First-principles data

At the r2SCAN level, Nb5Mo3 [No. 123] (P = 15 GPa) shows a reflectance R at λ = 589 nm of 60.65 %, a refractive index at 589 nm of 3.465, a k (589 nm) of 3.909, a refractive index at 193 nm of 1.067 and a k (193 nm) of 3.303.
At the r2SCAN level, In3GaNPAs2 [Cm] shows a reflectance R at λ = 589 nm of 33.87 %, a refractive index at 589 nm of 3.572, a k (589 nm) of 0.837, a refractive index at 193 nm of 1.691 and a k (193 nm) of 2.548.
At the v2-sregTM level, Ag2AuCu5 [No. 38] shows a reflectance R at λ = 589 nm of 71.85 %, a refractive index at 589 nm of 1.087, a k (589 nm) of 3.330, a refractive index at 193 nm of 1.175 and a k (193 nm) of 1.452.
According to PBEsol, In4Al2NAs5 [No. 156] (P = 3 GPa) has a reflectance R at λ = 589 nm of 34.38 %, a refractive index at 589 nm of 3.775, a k (589 nm) of 0.456, a refractive index at 193 nm of 1.284 and a k (193 nm) of 2.396.
According to r2SCAN, Ru4Pd4Ni [I4/mmm] has a reflectance R at λ = 589 nm of 77.34 %, a refractive index at 589 nm of 2.679, a refractive index at 193 nm of 0.776 and a k (193 nm) of 2.146.
At the PBEsol level, NbRuCo [No. 194] shows a reflectance R at λ = 589 nm of 65.02 %, a refractive index at 589 nm of 5.303, a k (589 nm) of 4.572, a refractive index at 193 nm of 1.042 and a k (193 nm) of 2.953.
According to PBEsol, ZnV2O4 [No. 141] has a reflectance R at λ = 589 nm of 25.37 %, a refractive index at 589 nm of 1.667, a k (589 nm) of 1.350, a refractive index at 193 nm of 2.457 and a k (193 nm) of 1.369.
According to r2SCAN, CrMn3Ni2 [No. 38] (ε_biax = +0.8% in the (001) plane) has a reflectance R at λ = 589 nm of 71.80 %, a refractive index at 589 nm of 3.880, a k (589 nm) of 5.588, a refractive index at 193 nm of 0.878 and a k (193 nm) of 2.199.